| compound | symmetry | case | method | remark | result |
|---|---|---|---|---|---|
| Ag2MnF8 | C2/m | - | r2SCAN+U | has imaginary modes | largest imaginary phonon frequency -70 1/cm; high-frequency edge of the phonon DOS 671 1/cm; zone-center wavenumber νLO of the highest longitudinal mode 671 1/cm |
| K2HgSnTe4 | I-42m | (110) surface | r2SCAN+rVV10 | - | surface energy γ 0.32 J m⁻² |
| monoclinic Y₄Ga₂O₉ (yttrium gallium oxide) | P2₁/c, No. 14 | O-site N, site 4e at 0.32 0.73 0.39 | r2SCAN with HSE06 band edges | - | no. of unpaired e⁻ (charge +3) 0.00; no. of unpaired e⁻ (charge +2) 1; no. of unpaired e⁻ (charge +1) 0.00; no. of unpaired e⁻ (charge 0) 1; no. of unpaired e⁻ (charge -1) 0.00 |
| rhombohedral Ba₃Pt₇B₂ (barium platinum boride) | R-3m, No. 166 | - | r2SCAN | - | bulk elastic modulus 123 GPa |
| CaCu3S3 | R-3 | - | r2SCAN | - | volume-normalised absorption cross-section of a small spherical particle in water over 400–700 nm 2.7 μm²/μm³; volume-normalised absorption cross-section of a small spherical particle in water over 700–1350 nm 17 μm²/μm³ |
| cubic ZrMo₃ intermetallic | Fm-3m, No. 225 | on the lattice of TiMo3 | PET-OMat-S (machine-learned potential) | - | isotropic aggregate VP 6.189 km/s; speed of sound (shear waves, polycrystal) 2.837 km/s; Debye temperature ΘD from the average sound velocity 380.1 K |
| tetragonal TaFe₂Pd₉ intermetallic | P4/mmm, No. 123 | - | r2SCAN | - | N(EF) including spin-orbit coupling 0.26 per eV per atom |
| trigonal hafnium disulfide (0001)/silicon carbide (111)B [F-43m] junction | - | - | r2SCAN+rVV10 | - | W_sep 0.769 J m⁻²; shortest film–substrate distance 2.21 Å; interface dipole Δ 0.214 eV |